| Crystal | Symmetry | Case | Method | Remark | Result | experiment |
|---|---|---|---|---|---|---|
| (210) BaAu$_{3}$Sb surface | P4/nmm, tetragonal | - | r2SCAN | perhaps lowered by a distortion | γ$_{surf}$ 0.50 J m-2 | - |
| YPt$_{8}$Ag$_{3}$ | R3m, rhombohedral | - | r2SCAN | - | average Y Bader charge 1.93 e; average Pt Bader charge -0.37 e; average Ag Bader charge 0.34 e | - |
| CrSCl | Pmmn, orthorhombic | -0.5% biaxial strain in the (001) plane | HSE06 | - | magnetic moment 1.00 μB per atom | - |
| Y$_{3}$As$_{2}$ | P$\bar{3}$m1, trigonal | - | r2SCAN+rVV10 | - | ⟨ε$_{2}$^inter⟩ (800–2500 nm) 19 | - |
| Ir$_{2}$Sb$_{3}$O$_{8}$ | Cc, monoclinic | no spin | r2SCAN+rVV10 | - | mass density 9.35 g/cm3; cohesive energy (E$_{coh}$) 4.73 eV atom⁻¹; D(E$_{F}$) 0.202 per eV per atom | - |
| BaPdPtAl | R3m, rhombohedral | - | r2SCAN | - | optical reflectivity R at 450 nm 43 %; optical reflectivity R at 550 nm 52 %; optical reflectivity R at 633 nm 55 %; optical reflectivity R at 650 nm 57 % | - |
| Sc2InAl | Pmmm | - | r2SCAN | - | In quadrupolar coupling constant C$_{Q}$ (absolute value) 233 MHz; In NQR frequency ν$_{NQR}$ (highest line) 38.4 MHz; zz component of the Al electric-field-gradient tensor in its principal axis system -2.62 ×10²¹ V/m²; quadrupole asymmetry parameter for aluminum 0.28; Al quadrupolar coupling constant C$_{Q}$ (absolute value) 9.29 MHz; Al NQR frequency ν$_{NQR}$ (highest line) 2.74 MHz | - |
| NaPbYF$_{6}$ | P4$_{2}$nm, tetragonal | - | r2SCAN shifted to the HSE06 gap + spin-orbit coupling | - | n$_{⊥c}$ (λ = 589 nm) 1.55; refractive index n$_{c}$ at 589 nm 1.58 | - |
| Li$_{4}$BaAs$_{2}$ | R$\bar{3}$m, rhombohedral | - | r2SCAN shifted to the HSE06 gap | - | n$_{⊥c}$ (λ = 589 nm) 3.55; refractive index n$_{c}$ at 589 nm 4.20 | - |
| CoGe$_{7}$ | P$\bar{1}$, triclinic | - | r2SCAN | - | atomic volume 20.4 Å³/atom | - |
| orthorhombic PdI4Br | Amm2 | - | r2SCAN+rVV10 | - | atomic volume 33.8 Å³/atom | - |
| zinc-blende ZnSe | F-43m | - | r2SCAN | - | mass density 5.27 g/cm3; signed distance to the hull of all other phases (positive above) -527 meV atom⁻¹; cohesive energy (E$_{coh}$) 2.85 eV atom⁻¹ | density = 5.27 g/cm³ (Irtran 4), cohesive energy = 119.2 kcal/mol |
| LuIn$_{2}$Ga$_{2}$N$_{5}$ | Immm, orthorhombic | - | SevenNet-0 (machine-learned potential) | - | wavenumber of the lowest-lying optical phonon at the Brillouin zone centre (negative if imaginary) -245.8 cm^-1 | - |
| HgCrBr$_{3}$ | R$\bar{3}$, rhombohedral | - | r2SCAN+U+rVV10 | - | atomic volume 30.8 Å³/atom | - |
| Cd$_{2}$B$_{2}$O$_{5}$ | P$\bar{1}$, triclinic | - | r2SCAN | - | stiffness matrix element C$_{11}$ 138 GPa; stiffness matrix element C$_{12}$ 78.7 GPa; stiffness matrix element C$_{13}$ 101 GPa; stiffness matrix element C$_{22}$ 170 GPa; stiffness matrix element C$_{23}$ 97.2 GPa; stiffness matrix element C$_{33}$ 210 GPa | - |
| In$_{2}$GaAs$_{3}$ | I$\bar{4}$m2, tetragonal | - | r2SCAN+rVV10 | without LO-TO splitting | highest Γ-point phonon frequency 248 cm^-1 | - |